Computed values

| formula | space group | method | result |
|---|---|---|---|
| WVGeSi3 | Amm2 | r²SCAN | unit cell volume (12 atoms) 161.5 Å³; volume per atom 13.46 Å³ |
| YZrCo2Al | Imm2, #44 | PBEsol | unit cell volume 165.3 Å³; number of atoms in the cell 10; volume per atom 16.53 Å³ |
| A15 Mo3Si | Pm-3n | MACE-MPA-0 (machine-learned potential) | cell volume V (8 atoms) 119.5 Å³ |
| FeCo4Al5 | P4/mmm, #123 | PET-OMat-S (machine-learned potential) | unit cell volume (Z = 1) 116.3 Å³ |
| Hf2Pb | Cmcm, #63 | PBEsol | unit cell volume (Z = 4) 261.6 Å³ |
| Cu3Sn | P6_3/mmc, #194 | OFR2 | cell volume (8 atoms) 111.3 Å³ |
| Sb | Im-3m | MS2 | unit-cell volume (2 atoms) 51.07 Å³; volume per atom 25.54 Å³ |
| Ta2NbAsP2 | Amm2, #38 | PBEsol | cell volume 192.2 Å³; number of atoms in the cell 12 |
| Ba2U(SH)S4 | Cmc21 | r2SCAN+rVV10 | unit cell volume (36 atoms) 913.7 Å³ |
| NaZnHCl2 | Pmmm, #47 | PET-OMat-S (machine-learned potential) | cell volume (Z = 1) 88.75 Å³ |
| Na2LiRh3O6 | C2/m, #12 | PBE | unit-cell volume (24 atoms) 257.3 Å³ |
| Ba2NiZn | R3m, #160 | r2SCAN+rVV10 | conventional cell volume (hexagonal axes) 417.1 Å³; number of atoms in the cell 12 |
| Ni3AgCu2 | P3m1, #156 | r²SCAN | unit-cell volume 72.36 Å³; number of formula units Z 1; volume per atom 12.06 Å³ |
| LiBaBS3 | P21/c | r²SCAN | unit cell volume 519.1 Å³; number of formula units Z 4; volume per atom 21.63 Å³ |
| Be2GeSiP4 | I-4 | r2SCAN+rVV10 | unit-cell volume 271.7 Å³; number of formula units Z 2 |
| thoreaulite (Ta2SnO6) | - | PBEsol | cell volume (36 atoms) 464.1 Å³; volume per atom 12.89 Å³ |
| VTiRh6 | P4/mmm, #123 | optB86b-vdW | unit cell volume 109.6 Å³; number of atoms in the cell 8 |
| Ti6MnC6N | R-3, #148 | r²SCAN | volume of the unit cell (hexagonal axes) 413.3 Å³; number of formula units Z 3 |
| ScY4N5 | I4/m, #87 | HSE06 | cell volume V (20 atoms) 278.4 Å³; volume per atom 13.92 Å³ |
| In2Al2NSb3 | Amm2 | HSE06 | conventional cell volume (16 atoms) 446.6 Å³ |
| Ba2CuTeO6 | C2/m, #12 | r²SCAN | unit cell volume 569.2 Å³; number of formula units Z 4 |
| Ge5Sn3 | P-4m2, #115 | GFN1-xTB (tight binding) | conventional cell volume 219.8 Å³; number of formula units Z 1 |
| KAgO2 | C2/m, #12 | PBEsol | cell volume V (8 atoms) 129.8 Å³ |
| KRb3Sr4Bi4 | I4mm, #107 | PBEsol | cell volume 1102 Å³; number of atoms in the cell 24; volume per atom 45.93 Å³ |
| LiYS2 | R-3m, #166 | PBEsol | cell volume V (hexagonal axes) 235.5 Å³; number of formula units Z 3 |
| W4Mo | R-3m, #166 | PBEsol | volume of the conventional unit cell (hexagonal axes) 234.4 Å³; number of formula units Z 3 |
| HfTi2Ir5 | Cmmm, #65 | OFR2 | unit cell volume (Z = 2) 241.3 Å³ |
| CdHg3Te4 | P-43m | Stillinger-Weber (force field) | volume of the unit cell 270.1 Å³; number of atoms in the cell 8 |
| MgIr2In | P4/mmm, #123 | TPSS | unit cell volume (4 atoms) 63.65 Å³ |
| La3GaSeBr2 | P4/mmm, #123 | r2SCAN+rVV10 | volume of the conventional unit cell (Z = 1) 226.7 Å³ |
| YScGe2 | Pmc2_1, #26 | r²SCAN | volume of the conventional unit cell 167.7 Å³; number of formula units Z 2 |
| Sc4Pd2AgIn | C2/m, #12 | SevenNet-l3i5 (machine-learned potential) | unit-cell volume 318.7 Å³; number of formula units Z 2 |